First-principles data

At the r²SCAN+U level, Bi2 Fe1 O6 Sn1 [#14] (at a temperature of 300 K) shows a phonon frequency below which 50% of the heat is carried of 46 cm^-1 and a phonon frequency below which 90% of the heat is carried of 263 cm^-1. At the LDA (VWN) level, W2Pt2AlCu [P21/m] shows a density of electronic states g(E) within roughly 0.4 eV on either side of the Fermi level of 0.542 states/eV per atom. At the r²SCAN+rVV10 with HSE06 band edges level, a vacancy on the Se sublattice in silicon diselenide [#14] (Wyckoff site 4e at 0.16, 0.03, 0.2, growth conditions giving the lowest defect formation energy) (remark: further charges may be stable) shows a formation energy at the VBM for charge state +2 of 0.61 eV, a formation energy at the VBM for charge state +1 of 1.68 eV and a formation energy at the VBM for charge state 0 of 1.09 eV. At the DFT (r2SCAN) level, the (107) surface of Fe6CoPt2 [I4/mmm] shows an E_vac − E_F of 4.60 eV. According to DFT (r2SCAN), Ti1 V1 W14 [#65] has a σ_abs/V for a small spherical nanoparticle in water at λ = 400–700 nm of 11 μm²/μm³ and a σ_abs/V for a small spherical nanoparticle in water at λ = 700–1350 nm of 4.2 μm²/μm³. At the r²SCAN+rVV10 with HSE06 band edges level, antisite Se on the Zn sublattice in Se1 Te3 Zn4 [#215] (optimal growth conditions for forming the defect) shows a defect formation enthalpy with the Fermi energy at midgap of 2.12 eV. At the PBEsol+U level, Sr2InReO6 [P21/c] shows a static dielectric constant κ of 21.9. At the DFT (r2SCAN) level, sodium phosphite [#14] (at a temperature of 300 K) shows a phonon frequency below which 50% of the heat is carried of 56 cm^-1 and a phonon frequency below which 90% of the heat is carried of 149 cm^-1.